Task: estimate the sX-LDA result for trigonal ordered MgS0.5Te0.5 (P3m1).
Answer: cell volume (8 atoms) 209.5 Å³

Q: What does LAK give for cubic Ag3SbO4 (P-43n)?
A: The cell volume is 261.9 Å³ and the number of formula units Z is 2.

Q: What does PBEsol give for cubic ordered Hg0.75Zn0.25 (Pm-3m)?
A: The cell volume is 83.92 Å³ and the number of atoms in the cell is 4.

Task: estimate the PET-OMATPES (a learned potential that was trained on r2SCAN), at its own relaxed structure and not DFT's result for C14 ZrAl2 (P63/mmc).
Answer: cell volume 210.6 Å³ and number of atoms in the cell 12

Task: estimate the MACE-MPA-0 (machine-learned potential) result for body-centered cubic Nb.
Answer: cell volume 36.50 Å³ and number of atoms in the cell 2

Q: What does PET-OMAD-S (machine-learned potential) give for tetragonal Ni2PdSn (P4/mmm)?
A: The cell volume (Z = 1) is 54.23 Å³.

Q: What does PBE+D3 give for tetragonal EuWO4 (I41/a) (remark: D3 may have made this false)?
A: The cell volume is 339.1 Å³, the number of formula units Z is 4 and the volume per atom is 14.13 Å³.

Q: What does Stillinger-Weber (force field) give for orthorhombic Zn6SeSTe4 (I222) (remark: doubtful: it relaxed to a cell whose proportions differ from the given one's by over 8%)?
A: The cell volume (24 atoms) is 591.5 Å³ and the volume per atom is 24.65 Å³.

Task: estimate the r²SCAN result for UNiIr2 (P4/mmm).
Answer: cell volume 62.40 Å³ and number of formula units Z 1

Q: What does MEAM (force field) give for AlFe (Pm-3m)?
A: The cell volume is 24.88 Å³ and the number of atoms in the cell is 2.

Task: estimate the MACE-MPA-0 (machine-learned potential) result for trigonal Au2PbSnO4 (P-3m1).
Answer: cell volume 137.2 Å³, number of atoms in the cell 8 and volume per atom 17.15 Å³

Q: What does LDA give for cubic Ga4BiSb3 (P-43m)?
A: The cell volume is 226.8 Å³ and the number of formula units Z is 1.